Calculated properties

| Formula | Symmetry | Method | EF-referenced center of mass of the occupied Te 5p partial DOS [eV] | per-atom electron population of the occupied S(3p) states | EF-referenced center of mass of the occupied S 3p partial DOS [eV] |
|---|---|---|---|---|---|
| SSi2TeZr2 | P4mm, tetragonal | r2SCAN | -3.23 | 4.6 | -3.99 |